Calculations on CB electrons in Al2AsP (I-42d) with r2SCAN+SOC yield a S at carrier concentration 1e+18 cm⁻³ and T = 900 K of -605 μV/K, a S at carrier concentration 1e+19 cm⁻³ and T = 900 K of -408 μV/K, a S at carrier concentration 1e+20 cm⁻³ and T = 900 K of -218 μV/K and a S at carrier concentration 1e+21 cm⁻³ and T = 900 K of -76 μV/K.
With HSE06+SOC, we obtain for electrons in PtP2O6 (Pmna) a S at carrier concentration 1e+18 cm⁻³ and T = 900 K of -794 μV/K, a S at carrier concentration 1e+19 cm⁻³ and T = 900 K of -596 μV/K, a S at carrier concentration 1e+20 cm⁻³ and T = 900 K of -397 μV/K and a S at carrier concentration 1e+21 cm⁻³ and T = 900 K of -198 μV/K.
With r2SCAN+SOC, we obtain for CB electrons in pyrochlore cadmium pyrotantalate a S at carrier concentration 1e+18 cm⁻³ and T = 900 K of -503 μV/K, a S at carrier concentration 1e+19 cm⁻³ and T = 900 K of -307 μV/K and a S at carrier concentration 1e+20 cm⁻³ and T = 900 K of -132 μV/K.
Calculations on p-type transport in iron aluminum silicide (Fe3Al2Si3) (P-1) with HSE06+SOC yield a S at carrier concentration 1e+18 cm⁻³ and T = 900 K of 532 μV/K, a S at carrier concentration 1e+19 cm⁻³ and T = 900 K of 446 μV/K, a S at carrier concentration 1e+20 cm⁻³ and T = 900 K of 257 μV/K and a S at carrier concentration 1e+21 cm⁻³ and T = 900 K of 97 μV/K.
With r2SCAN+SOC, we obtain for electrons in MgZnS2 (Pmc21) a S at carrier concentration 1e+18 cm⁻³ and T = 900 K of -460 μV/K, a S at carrier concentration 1e+19 cm⁻³ and T = 900 K of -266 μV/K and a S at carrier concentration 1e+20 cm⁻³ and T = 900 K of -105 μV/K.
With r2SCAN+SOC, we obtain for p-type transport in silver zirconium selenide (Ag4ZrSe4) (I-42m) a S at carrier concentration 1e+18 cm⁻³ and T = 900 K of 753 μV/K, a S at carrier concentration 1e+19 cm⁻³ and T = 900 K of 560 μV/K, a S at carrier concentration 1e+20 cm⁻³ and T = 900 K of 363 μV/K and a S at carrier concentration 1e+21 cm⁻³ and T = 900 K of 174 μV/K.
Calculations on electrons in AsOF (Cc) with HSE06+SOC yield a S at carrier concentration 1e+18 cm⁻³ and T = 900 K of -757 μV/K, a S at carrier concentration 1e+19 cm⁻³ and T = 900 K of -559 μV/K, a S at carrier concentration 1e+20 cm⁻³ and T = 900 K of -363 μV/K and a S at carrier concentration 1e+21 cm⁻³ and T = 900 K of -177 μV/K.
Calculations on p-type transport in tungsten cobalt boride (WCoB) (Pnma) with r2SCAN+SOC (remark: The undoped crystal's own electrons and holes change the coefficient by 10 μV/K or more up to 10²¹ per cm³ at 300 K, up to 10²¹ at 600 K and up to 10²¹ at 900 K, and the second set's often at heavier doping and lower temperature too. Those values, of which some even have their sign reversed, hang on the overlap, and on giving electrons and holes the same relaxation time. r2SCAN can close a real gap. HSE06 gives these bands no gap) yield a S at carrier concentration 1e+18 cm⁻³ and T = 900 K of -11 μV/K, a S at carrier concentration 1e+19 cm⁻³ and T = 900 K of -11 μV/K, a S at carrier concentration 1e+20 cm⁻³ and T = 900 K of -10 μV/K and a S at carrier concentration 1e+21 cm⁻³ and T = 900 K of 0 μV/K.